Simulation summary

DFT-r2SCAN gives Lu2Mo2C3 (space group C2/m) a shortest bond length from Lu to its first coordination sphere of 2.347 Å and a longest Lu bond length in the first coordination shell of 2.525 Å.